| Compound | Space group | Theory | Result |
|---|---|---|---|
| AuCu3Cs4Si4S12 | C2 | r2SCAN+rVV10 | unit cell volume (Z = 2) 1304 Å³ |
| Li2NiCuO4 | I-4m2 | SevenNet-0 (machine-learned potential) | conventional cell volume (Z = 2) 140.0 Å³ |